Ba$_{2}$Cr$_{7}$Ga$_{2}$O$_{22}$Sn$_{2}$Zn$_{2}$ in P$\bar{3}$m1 was studied in r2SCAN+U, where its logarithmic volume derivative of the magnetic moment equals 0.16 and its hydrostatic bulk modulus equals 146 GPa.
BaGe$_{2}$Pd$_{2}$ in P4/nmm was studied in r2SCAN, where its (ρλ)_max (worst transport axis) equals 50.8 ×10⁻¹⁶ Ω m².
cadmium selenide/CdS$_{0.375}$Te$_{0.625}$, pseudomorphic on ZnTe(001) was studied in HSE06 + spin-orbit coupling, where its E$_{c}$(second layer) - E$_{c}$(first layer) equals 0.331 eV, its E$_{v}$(first layer) - E$_{v}$(second layer) equals -0.629 eV, its calculated E$_{g}$(first layer) equals 1.38 eV and its calculated E$_{g}$(second layer) equals 1.08 eV.
C$_{4}$V$_{2}$WZr in C2/m was studied in PBEsol (remark: without LO-TO splitting), where its highest-frequency Γ mode without LO–TO splitting equals 701 cm^-1.
In$_{3}$Sc$_{10}$Te$_{3}$ in P$\bar{6}$2m was studied in r2SCAN, where its mean net atomic charge of Sc from Bader analysis equals 1.24 e, its mean net atomic charge of In from Bader analysis equals -2.29 e and its mean net atomic charge of Te from Bader analysis equals -1.85 e.
Within r2SCAN+rVV10, InLa$_{6}$Se$_{5}$ in C2/m is found to have a real relative permittivity (n² − k²) at 633 nm of 0.64 and an imaginary part of the relative permittivity at 633 nm of 6.1.
Within r2SCAN, CuIrO$_{4}$ in I4$_{1}$md is found to have a formation enthalpy of -0.74 eV/atom.
Within r2SCAN, LaN$_{3}$Ta in Cm (remark: signs depend on the cell's orientation) is found to have a purely electronic Pockels coefficient r11 of 1.64 pm/V, a purely electronic Pockels coefficient r21 of 1.12 pm/V, a purely electronic Pockels coefficient r31 of 1.27 pm/V, a purely electronic Pockels coefficient r62 of 1.14 pm/V, a purely electronic Pockels coefficient r53 of 1.21 pm/V and a purely electronic Pockels coefficient r51 of 1.24 pm/V.